At the r2SCAN level, Pd5AuC2 [C2] shows a mean distance between the gold site and the 2 closest atoms of 2.219 angstrom.